Calculated properties

Within PBE, La3Sn (space group Pm-3m) is found to have a density of states within about 0.2 eV of the Fermi level of 1.372 states/eV per atom and a mean Fermi velocity of 3.102 10⁵ m/s.